1. Ni$_{4}$VSi$_{3}$ [Cmm2, orthorhombic]: MACE-MPA-0 (machine-learned potential) unit cell volume (16 atoms) 183.1 Å³, volume per atom 11.44 Å³
2. Ni$_{2}$RuIr [I-4m2, tetragonal]: DFT (r2SCAN) unit cell volume 97.44 Å³, number of formula units Z 2